{"formula": "2-MnP4", "xc": "r2SCAN", "second-order elastic constant C44 [GPa]": 112, "second-order elastic constant C55 [GPa]": 157, "second-order elastic constant C66 [GPa]": 127, "second-order elastic constant C14 [GPa]": -13.7, "second-order elastic constant C15 [GPa]": -23.8, "second-order elastic constant C16 [GPa]": -12.4}
{"formula": "Y3ZnGa2", "sg": "P4/mmm, No. 123", "xc": "r2SCAN", "second-order elastic constant C11 [GPa]": 105, "second-order elastic constant C12 [GPa]": 49.8, "second-order elastic constant C13 [GPa]": 53.5, "second-order elastic constant C33 [GPa]": 104, "second-order elastic constant C44 [GPa]": 57.4, "second-order elastic constant C66 [GPa]": 57.3}
{"formula": "SrNiZnGe2", "sg": "I-4m2, No. 119", "xc": "r2SCAN", "second-order elastic constant C11 [GPa]": 153, "second-order elastic constant C12 [GPa]": 34.4, "second-order elastic constant C13 [GPa]": 51.9, "second-order elastic constant C33 [GPa]": 126, "second-order elastic constant C44 [GPa]": 45.8, "second-order elastic constant C66 [GPa]": 35.7}
{"formula": "Mn2O3", "sg": "R-3, No. 148", "xc": "r2SCAN+U", "second-order elastic constant C15 [GPa]": 2.7}
{"formula": "Ni3(PO4)2", "sg": "P-1", "xc": "r2SCAN+U", "second-order elastic constant C24 [GPa]": -23.2, "second-order elastic constant C25 [GPa]": -0.1, "second-order elastic constant C26 [GPa]": 4.4, "second-order elastic constant C34 [GPa]": 28.9, "second-order elastic constant C35 [GPa]": 21.7, "second-order elastic constant C36 [GPa]": 0.1}
{"formula": "LiFeP", "sg": "P4/nmm, No. 129", "xc": "r2SCAN", "second-order elastic constant C11 [GPa]": 123, "second-order elastic constant C12 [GPa]": 10.6, "second-order elastic constant C13 [GPa]": 24.2, "second-order elastic constant C33 [GPa]": 103, "second-order elastic constant C44 [GPa]": 33.0, "second-order elastic constant C66 [GPa]": 67.6}
{"formula": "Ba5In4Bi5", "sg": "P4nc, No. 104", "xc": "r2SCAN+rVV10", "second-order elastic constant C11 [GPa]": 60.3, "second-order elastic constant C12 [GPa]": 29.2, "second-order elastic constant C13 [GPa]": 19.9, "second-order elastic constant C33 [GPa]": 51.9, "second-order elastic constant C44 [GPa]": 9.3, "second-order elastic constant C66 [GPa]": 18.4}
{"formula": "Hf2Mn3Ge4", "sg": "Fmmm, No. 69", "xc": "r2SCAN", "second-order elastic constant C44 [GPa]": 85.7, "second-order elastic constant C55 [GPa]": 83.9, "second-order elastic constant C66 [GPa]": 104}
{"formula": "YMnAl3", "sg": "Pnma, No. 62", "xc": "r2SCAN", "second-order elastic constant C11 [GPa]": 154, "second-order elastic constant C12 [GPa]": 27.8, "second-order elastic constant C13 [GPa]": 48.6, "second-order elastic constant C22 [GPa]": 148, "second-order elastic constant C23 [GPa]": 48.4, "second-order elastic constant C33 [GPa]": 150}
{"formula": "Bi7Ta3O18", "sg": "C2/m", "xc": "r2SCAN", "second-order elastic constant C11 [GPa]": 133, "second-order elastic constant C12 [GPa]": 43.3, "second-order elastic constant C13 [GPa]": 43.0, "second-order elastic constant C22 [GPa]": 264, "second-order elastic constant C23 [GPa]": 69.4, "second-order elastic constant C33 [GPa]": 181}
{"formula": "C18H24CuN2O12", "sg": "P-1, No. 2", "xc": "r2SCAN+rVV10", "second-order elastic constant C11 [GPa]": 52.2, "second-order elastic constant C12 [GPa]": 29.5, "second-order elastic constant C13 [GPa]": 19.5, "second-order elastic constant C22 [GPa]": 29.0, "second-order elastic constant C23 [GPa]": 15.4, "second-order elastic constant C33 [GPa]": 36.3}
{"formula": "MgIr2Cu", "sg": "C2/m", "xc": "r2SCAN", "second-order elastic constant C11 [GPa]": 336, "second-order elastic constant C12 [GPa]": 109, "second-order elastic constant C13 [GPa]": 121, "second-order elastic constant C22 [GPa]": 377, "second-order elastic constant C23 [GPa]": 167, "second-order elastic constant C33 [GPa]": 286}
{"formula": "Ca4Cu2Zn3", "sg": "C2/m, No. 12", "xc": "r2SCAN", "second-order elastic constant C11 [GPa]": 48.3, "second-order elastic constant C12 [GPa]": 35.8, "second-order elastic constant C13 [GPa]": 26.0, "second-order elastic constant C22 [GPa]": 72.1, "second-order elastic constant C23 [GPa]": 23.2, "second-order elastic constant C33 [GPa]": 58.5}
{"formula": "YBiO4", "sg": "C2/c, No. 15", "xc": "r2SCAN", "second-order elastic constant C11 [GPa]": 262, "second-order elastic constant C12 [GPa]": 66.9, "second-order elastic constant C13 [GPa]": 146, "second-order elastic constant C22 [GPa]": 217, "second-order elastic constant C23 [GPa]": 83.3, "second-order elastic constant C33 [GPa]": 210}
{"formula": "YbPt2", "sg": "Fd-3m", "xc": "r2SCAN", "second-order elastic constant C11 [GPa]": 238, "second-order elastic constant C12 [GPa]": 126, "second-order elastic constant C44 [GPa]": 86.7}
{"formula": "C26H22N6", "sg": "P-1", "xc": "r2SCAN+rVV10", "second-order elastic constant C11 [GPa]": 21.1, "second-order elastic constant C12 [GPa]": 12.3, "second-order elastic constant C13 [GPa]": 6.1, "second-order elastic constant C22 [GPa]": 23.4, "second-order elastic constant C23 [GPa]": 8.7, "second-order elastic constant C33 [GPa]": 28.3}